{"formula": "PdSe2Br6", "sg": "P-1", "case": "at 3 GPa", "xc": "evGW@r²SCAN", "calculated electronic band gap [eV]": 2.1}
{"formula": "SrZn2Ti2O7", "sg": "Imm2", "xc": "HSE", "high-frequency dielectric constant ε∞": 4.14, "refractive index": 2.04, "linear birefringence": 0.162, "electronic zero-frequency reflectivity R(0)": 0.116, "electronic polarizability volume [Å³ per formula unit]": 17.8}
{"formula": "Ba2BiCu3O6", "sg": "P4/mmm", "xc": "r²SCAN", "second-order elastic constant C11 [GPa]": 208, "second-order elastic constant C12 [GPa]": 97.3, "second-order elastic constant C13 [GPa]": 54.6, "second-order elastic constant C33 [GPa]": 121, "second-order elastic constant C44 [GPa]": 26.7, "second-order elastic constant C66 [GPa]": 74.0}
{"formula": "Cu₃Mg₁₆O₁₉", "sg": "R-3", "xc": "r²SCAN+U", "maximum local magnetic moment [Bohr magnetons]": 0.69, "spontaneous magnetization [T]": 0.00, "lowest energy among non-FM spin configurations, referenced to FM [meV per magnetic atom]": -1}